Computed values

Calculations on Np4As2Te (#122) with DFT (PBE) yield a unit cell volume of 695.5 Å³ and a number of atoms in the cell of 28. With DFT (PBEsol), we obtain for MgCd3Se3Te (#38) a cell volume of 466.8 Å³ and a number of formula units Z of 2. Calculations on ordered K2Se0.25S0.75 (#221) with MACE-MPA-0+D3(BJ) (machine-learned potential) yield a unit cell volume of 404.7 Å³ and a number of atoms in the cell of 12. Calculations on AlWO5 (#2) with r2SCAN+rVV10 yield a unit cell volume (Z = 2) of 155.3 Å³ and a volume per atom of 11.09 Å³. With HSE06 hybrid DFT, we obtain for MoCrB2 (#38) a cell volume of 73.33 Å³ and a number of formula units Z of 2. Calculations on RaBaBi (#44) with r2SCAN+rVV10 yield a unit cell volume of 559.2 Å³ and a number of atoms in the cell of 12. Calculations on Ag3Sb (#221) with DFT (PBE) yield a unit-cell volume (Z = 1) of 79.02 Å³. Calculations on LaCo5Zn7 (#44) with r2SCAN meta-GGA yield a cell volume of 371.0 Å³ and a number of formula units Z of 2.